DFT results

Compound; Space group; System; Functional; Remark; net spin moment [Bohr magnetons per atom]
Al5MoO9; No. 147; -; DFT (r2SCAN); -; 0.00
UOs2Si2; No. 139; -; DFT (r2SCAN); -; 0.00
NbMn4Co; F-43m; -; DFT-LDA; -; 0.00
CoPt2Pd5; I4/mmm; -; MS0; doubtful; 0.54
Fe2Pt7; No. 162; [0001] axis strained uniaxially by +1%; DFT (PBEsol); -; 0.93
LaRh3B; Pm-3m; -; DFT (r2SCAN); -; 0.11
NbCoMo4; No. 35; at the lattice parameters of NbWMo4; vdW-DF-cx; -; 0.20
Ir3OsSb3Te2S3; No. 4; -; r²SCAN+rVV10; -; 0.00